Calculated properties

RbIn(PO4)(OH) (P43212) by r²SCAN -> unit cell volume (72 atoms) 998.6 Å³, volume per atom 13.87 Å³
ScAl₃N₄ (No. 38) by HISS -> unit cell volume (16 atoms) 186.1 Å³
Ga₂AlP₃ (No. 119) by GFN1-xTB (tight binding) -> unit cell volume 265.2 Å³, number of atoms in the cell 12
LiPd2Cu9 (P-3m1) by HISS -> unit cell volume (12 atoms) 152.0 Å³
Ca2Pd3Cu (R-3m) by r2SCAN+rVV10 -> unit cell volume (hexagonal axes) 322.9 Å³, number of formula units Z 3
Sr3Al3NbSi2O14 (P321) by r²SCAN -> unit cell volume 293.7 Å³, number of atoms in the cell 23
ScHfZr₃ (No. 8) by vdW-DF2 -> unit cell volume 241.6 Å³, number of formula units Z 2
Pb3(AsO4)2 (P21/c) by r²SCAN -> unit cell volume (Z = 2) 400.1 Å³
GaSnO₂ (No. 166) by LDA -> unit cell volume (hexagonal axes, Z = 3) 155.6 Å³, volume per atom 12.96 Å³
Th₂Cd₁₇ (No. 166) by r²SCAN -> unit cell volume (hexagonal axes) 1273 Å³, number of atoms in the cell 57
YAcNpO₆ (No. 163) by r²SCAN -> unit cell volume 299.0 Å³, number of atoms in the cell 18
HfCuF6 (R-3) by r²SCAN -> unit cell volume (hexagonal axes, 24 atoms) 330.9 Å³